First-principles data

Compound  Space group  Case  Method  Remark  Result
tetragonal PtRh  P4/nmm, #129  -  LDA  -  DOS near E_F (about ±0.2 eV) 1.577 states/eV per atom; average electron speed at the Fermi level 3.535 10⁵ m/s
tetragonal GaCu3Mg4  P4/mmm, #123  -  PBEsol  -  DOS near E_F (about ±0.2 eV) 0.300 states/eV per atom
orthorhombic Al3TiTa4  Fmmm, #69  -  optB88-vdW  -  DOS near E_F (about ±0.2 eV) 0.887 states/eV per atom
cubic Ga3Mg  Pm-3m, #221  -  PBEsol+SOC  -  DOS near E_F (about ±0.2 eV) 0.352 states/eV per atom
tetragonal Pt3AuY2  P4mm, #99  same cell size and shape as Y2AuAg3  HSE12  doubtful  DOS near E_F (about ±0.2 eV) 0.344 states/eV per atom
MgZr2Mo  P4/mmm  (110) surface, 7.2 Å film  r2SCAN  -  DOS near E_F (about ±0.2 eV) 1.135 states/eV per atom
tetragonal NiPt2Co2Fe5  P4mm, #99  (100) plane strained biaxially by -1.2%  PBEsol  -  DOS near E_F (about ±0.2 eV) 0.854 states/eV per atom; spin polarisation near the Fermi level -58.35 %; maximum spin magnetic moment on a single atom 2.849 μ_B; strain energy per atom 4.297 meV per atom; average in-plane normal stress (+ tensile, − compressive) -4.570 GPa
orthorhombic GaRuSc  Cmcm, #63  -  optB88-vdW  -  DOS near E_F (about ±0.2 eV) 0.365 states/eV per atom